First-principles data

trigonal Ti₅Hg₃B₄CN (#156) by PBEsol → conventional cell volume (Z = 1) 171.2 Å³